First-principles data

## Zn3Ca3Te2O12 garnet
r2SCAN meta-GGA results
constant-volume heat capacity at 50 K: 50 J/(mol K)
constant-volume heat capacity at 100 K: 154 J/(mol K)
constant-volume heat capacity at 200 K: 302 J/(mol K)
constant-volume heat capacity at 298 K: 380 J/(mol K)
constant-volume heat capacity at 600 K: 462 J/(mol K)
constant-volume heat capacity at 1000 K: 484 J/(mol K)

## double perovskite NbAlCa2O6
r2SCAN meta-GGA results
constant-volume heat capacity at 50 K: 17 J/(mol K)
constant-volume heat capacity at 100 K: 67 J/(mol K)
constant-volume heat capacity at 200 K: 146 J/(mol K)
constant-volume heat capacity at 298 K: 188 J/(mol K)
constant-volume heat capacity at 600 K: 230 J/(mol K)
constant-volume heat capacity at 1000 K: 242 J/(mol K)

## C4H8ClLiO2 (P212121)
r2SCAN+rVV10 results
constant-volume heat capacity at 50 K: 38 J/(mol K)
constant-volume heat capacity at 100 K: 70 J/(mol K)
constant-volume heat capacity at 200 K: 112 J/(mol K)
constant-volume heat capacity at 298 K: 147 J/(mol K)
constant-volume heat capacity at 600 K: 240 J/(mol K)
constant-volume heat capacity at 1000 K: 306 J/(mol K)

## reidite (ZrSiO4) (I41/a)
r2SCAN meta-GGA results
constant-volume heat capacity at 50 K: 5.4 J/(mol K)
constant-volume heat capacity at 100 K: 27.6 J/(mol K)
constant-volume heat capacity at 200 K: 70.8 J/(mol K)
constant-volume heat capacity at 298 K: 97.8 J/(mol K)
constant-volume heat capacity at 600 K: 131.4 J/(mol K)
constant-volume heat capacity at 1000 K: 142.8 J/(mol K)
measured: ZrSiO4 (tetragonal, I41/amd): heat capacity 98.83 J/(mol K) (298 K)

## AuRbH4 (C2/c)
r2SCAN meta-GGA results
constant-volume heat capacity at 50 K: 40.8 J/(mol K)
constant-volume heat capacity at 100 K: 54.6 J/(mol K)
constant-volume heat capacity at 200 K: 70.2 J/(mol K)
constant-volume heat capacity at 298 K: 82.8 J/(mol K)
constant-volume heat capacity at 600 K: 109.8 J/(mol K)
constant-volume heat capacity at 1000 K: 129.0 J/(mol K)

## PbK2O3 (Pnma)
r2SCAN meta-GGA results
constant-volume heat capacity at 50 K: 39.6 J/(mol K)
constant-volume heat capacity at 100 K: 79.2 J/(mol K)
constant-volume heat capacity at 200 K: 115.8 J/(mol K)
constant-volume heat capacity at 298 K: 130.8 J/(mol K)
constant-volume heat capacity at 600 K: 144.0 J/(mol K)
constant-volume heat capacity at 1000 K: 147.6 J/(mol K)

## CrMgSe2 (P4/mmm)
r2SCAN meta-GGA results
constant-volume heat capacity at 50 K: 29.6 J/(mol K)
constant-volume heat capacity at 100 K: 66.0 J/(mol K)
constant-volume heat capacity at 200 K: 88.8 J/(mol K)
constant-volume heat capacity at 298 K: 94.8 J/(mol K)
constant-volume heat capacity at 600 K: 98.4 J/(mol K)
constant-volume heat capacity at 1000 K: 99.2 J/(mol K)

## Sc2Ba2O5 (Pbam)
r2SCAN meta-GGA results
constant-volume heat capacity at 50 K: 36.9 J/(mol K)
constant-volume heat capacity at 100 K: 90.0 J/(mol K)
constant-volume heat capacity at 200 K: 156.6 J/(mol K)
constant-volume heat capacity at 298 K: 186.3 J/(mol K)
constant-volume heat capacity at 600 K: 213.3 J/(mol K)
constant-volume heat capacity at 1000 K: 220.5 J/(mol K)

## WTaCa2O6 (P21/c)
r2SCAN+U results
constant-volume heat capacity at 50 K: 29 J/(mol K)
constant-volume heat capacity at 100 K: 86 J/(mol K)
constant-volume heat capacity at 200 K: 161 J/(mol K)
constant-volume heat capacity at 298 K: 197 J/(mol K)
constant-volume heat capacity at 600 K: 233 J/(mol K)
constant-volume heat capacity at 1000 K: 243 J/(mol K)

## TlSbO2 (C2/c)
r2SCAN+rVV10 results
constant-volume heat capacity at 50 K: 33.2 J/(mol K)
constant-volume heat capacity at 100 K: 51.2 J/(mol K)
constant-volume heat capacity at 200 K: 73.6 J/(mol K)
constant-volume heat capacity at 298 K: 84.8 J/(mol K)
constant-volume heat capacity at 600 K: 95.2 J/(mol K)
constant-volume heat capacity at 1000 K: 98.0 J/(mol K)

## GaBiTeO6 (P312)
r2SCAN meta-GGA results
constant-volume heat capacity at 50 K: 31.5 J/(mol K)
constant-volume heat capacity at 100 K: 71.1 J/(mol K)
constant-volume heat capacity at 200 K: 133.2 J/(mol K)
constant-volume heat capacity at 298 K: 169.2 J/(mol K)
constant-volume heat capacity at 600 K: 207.0 J/(mol K)
constant-volume heat capacity at 1000 K: 217.8 J/(mol K)

## CdCu2SiTe2S2 (C2)
r2SCAN meta-GGA results
constant-volume heat capacity at 50 K: 70.4 J/(mol K)
constant-volume heat capacity at 100 K: 124.8 J/(mol K)
constant-volume heat capacity at 200 K: 169.6 J/(mol K)
constant-volume heat capacity at 298 K: 184.0 J/(mol K)
constant-volume heat capacity at 600 K: 195.2 J/(mol K)
constant-volume heat capacity at 1000 K: 198.4 J/(mol K)